First-principles data

| Formula | Space group | Case | Theory | Result |
|---|---|---|---|---|
| Ba2In3Ga4Sn | P-4m2 | - | DFT (r2SCAN) | mean Bader basin volume (Ba) 28.4 Å³; mean Bader basin volume (In) 27.4 Å³; mean Bader basin volume (Ga) 24.2 Å³; mean Bader basin volume (Sn) 30.1 Å³ |
| ordered Ge0.25Si0.75Te | R3m | temperature: 300 | hybrid DFT (HSE06) | lattice thermal conductivity in its best direction at 300 K by the Boltzmann equation in HSE06 4.77 W/(m K); mean lattice thermal conductivity with one isotope of each element at 300 K by the Boltzmann equation in HSE06 4.28 W/(m K); share of the heat-carrying phonons' scattering that is by four-phonon collisions at 300 K by the Boltzmann equation in HSE06 10.9 %; free path beyond which half of the heat is carried at 300 K by the Boltzmann equation in HSE06 22.1 nm; lattice thermal conductivity along a at 300 K by the Boltzmann equation in HSE06 4.77 W/(m K); lattice thermal conductivity along b at 300 K by the Boltzmann equation in HSE06 4.77 W/(m K) |
| Cr2CN | C2/m | double counting: fixed, bands: r2scan, kelvin: 600 | r2SCAN+DMFT at 600 K with a fixed double counting | magnetic ions' share of the states at the poorer edge of the gap by DMFT, taken as 0 if there is no gap or a wide band sets it 0.00 % |
| Bi2Ir2O7 | Fd-3m | - | DFT (PBEsol) | volume 12.5 Å³ per atom |